Sc2Mg3Al3 [#6] was studied in r2SCAN, where its average volume per atom equals 19.5 Å3/atom.
Within r2SCAN, LaAgAl4 [#12] is found to have a La 5d PDOS at E_F (states/eV/La atom) of 0.47, a La 4f PDOS at E_F (states/eV/La atom) of 0.11, an Ag 4d PDOS at E_F (states/eV/Ag atom) of 0.050 and an Al 3p PDOS at E_F (states/eV/Al atom) of 0.22.
Within r2SCAN with HSE06 band edges, an arsenic vacancy (V_As) in MgSiAsP [#24] is found to have an emission linewidth at 300 K for electron capture by the +1 charge state of 0.30 eV.
Within vdW-DF2, In3Al2As4Sb [R3m] is found to have a formation energy from the elements of -0.30 eV per atom.
Within r2SCAN, Nb8Ir [#69] is found to have an average Bader volume per Nb atom of 16.7 Å3 and an average Bader volume per Ir atom of 23.0 Å3.
Within r2SCAN with HSE06 band edges, an yttrium-on-copper antisite (Y_Cu) in Y3Cu3Sb4 [#220] (remark: further charges may be stable) is found to have an E_ZPL (hole capture, initial charge +1) of 0.48 eV, a reorganisation energy λ for hole capture by a centre of charge +1 of 0.08 eV, a peak photon energy emitted if hole capture by the +1 charge state is radiative of 0.40 eV and a FWHM at 300 K of the luminescence from hole capture by a centre of charge +1 of 0.15 eV.
Within r2SCAN, TiTaSi [#189] is found to have a formation energy from the elements of -0.66 eV per atom.
Within PBE0, AuAgCl6 [#149] is found to have a computed lowest direct band-gap energy E_dir of 1.586 eV.